formula	symmetry	functional	remark	result
K3YTa2O8	P-3m1	DFT (r2SCAN)	-	energy separation between the two highest valence bands 0.00 eV
a-Si0.93Al0.07Ox	-	r²SCAN with HSE06's shift	a learned potential made the glass	computed E_Tauc 7.493 eV; index of refraction at 633 nm 1.484